| Compound | Space group | Method | Remark | Result |
|---|---|---|---|---|
| GeC | P3m1 | GFN1-xTB (tight binding) | doubtful: it relaxed to a cell whose proportions differ from the given one's by over 8% | volume of the conventional unit cell (Z = 3) 79.18 Å³; volume per atom 13.20 Å³ |
| K2TlInCl8 | I-4 | PBEsol+D3(BJ) | - | volume of the conventional unit cell 665.5 Å³; number of formula units Z 2 |